First-principles data

- KMo₂P₂ in #139: DFT (PBE) density 4.57 g/cm^3, cohesive energy E_c 4.49 eV atom⁻¹, electronic DOS g(E_F) 0.20 per eV per atom
- Sr₂TiSnO₆ in #87: MACE-MPA-0 (machine-learned potential) frequency of the lowest Γ-point optical mode (negative values denote imaginary frequencies) -43.58 cm-1
- BeCl₂ (beryllium dichloride) in #164, isolated sheet, 2-layer: PET-OMat-S+D3(BJ) (machine-learned potential) cleavage energy 0.23 J/m^2
- RbSrBi in #129: HSE06 hybrid DFT calculated E_g 1.19 eV